(110)-oriented orthorhombic N₂VZn surface (Pna2₁) | r²SCAN | γ_surf 1.31 J m⁻²
monoclinic Ga₂Se₃, electrons | HSE06 + SOC | S at carrier concentration 1e+18 cm⁻³ and T = 900 K -462 uV/K | S at carrier concentration 1e+19 cm⁻³ and T = 900 K -276 uV/K | S at carrier concentration 1e+20 cm⁻³ and T = 900 K -158 uV/K
Sb5O7I (P21/c) | HSE06, corrected for spin-orbit coupling | formation energy -1.18 eV per atom
(010)-oriented monoclinic Au₄La₃Sn₂ surface (C2/m), 7.0 Å film | HSE06 (remark: doubtful: it includes the strain energy of another functional's geometry) | γ_surf 1.11 J m⁻²
orthorhombic Ca₄Cu₃Pd (Pmm2) | r²SCAN (remark: metallic, and in good metals electrons carry most of the heat) | K/μ 1.99 | speed of longitudinal sound waves 4.22 km/s | sound velocity vT (shear mode) 2.32 km/s | average sound velocity 2.58 km/s | Debye temperature 268 K | theoretical minimum κL 0.60 W m-1 K-1
Ag2In2GeS6 (Cc) | r²SCAN | C46 -4.1 GPa
Os electrode on amorphous HfO₂ | r²SCAN (remark: a learned potential made the glass) | vacuum work function of the electrode cleaved from the insulator 4.88 eV | work of adhesion Wad for rigid separation 2.29 J m⁻²
monoclinic N₅V₂W₃ (Cm), neutral Vac_N (site 4 of 5), 30-atom cell | HSE06 | density of states N(E) averaged over approximately EF ± 0.4 eV 0.279 states/eV per atom